First-principles data

| Compound | Symmetry | Functional | Remark | O2 release energy [eV per molecule] |
|---|---|---|---|---|
| Ca2Pt2O7 | Fd-3m | DFT-r2SCAN | the crystal is unstable | -0.80 |